Compound & Space group & System & Theory & Result \\
\hline
La1 Pd1 Pt4 & P-6m2 & - & r²SCAN & dNN(Pt–Pt) 2.69 angstrom; nearest-neighbour bond length d(Pd–Pt) 2.70 angstrom; nearest-neighbour bond length d(La–Pd) 3.11 angstrom \\
B1 Ga1 P2 & P3m1 & +1.6% (11-20) biaxial strain & PBEsol & calculated energy band gap 0.00 eV \\